* copper germanide CuGe (space group P2_13): DFT (r2SCAN) net magnetic moment 0.00 μB per formula unit
* Y3Ni3Sb2Te (space group Imm2): DFT (PBE) net moment 0.00 μB/formula unit
* rubidium palladium fluoride Rb2PdF5 (space group P4/mmm): DFT (r2SCAN) total spin moment 0.00 μB per formula unit
* ZrW8Al (space group R3m): DFT (PBE) net magnetic moment 0.00 μB per formula unit
* Gd2Mn2O7 (space group Fd-3m): DFT (r2SCAN) net magnetic moment per formula unit 20.00 μB
* magnesium zinc copper oxide Mg2ZnCuO4 (space group Pm): RPBE (remark: another spin order may be lower) total spin moment 0.95 μB/formula unit
* intermetallic Fe2Pt3Pd3 (space group P4mm): DFT (PBEsol) (remark: another spin order may be lower) magnetic moment 8.55 μB per formula unit
* strontium calcium vanadium oxide SrCa3V2O9 (space group P-3m1): DFT (r2SCAN) total magnetic moment per formula unit 0.00 μB